compound, symmetry, system, method, energy barrier for migration within the (0 0 1) plane [eV]
tungsten diselenide, P6₃/mmc, "diffusion of interstitial Cr, bulk 2H, singly positive, unpaired electrons: 5", hybrid DFT (HSE06), 0.56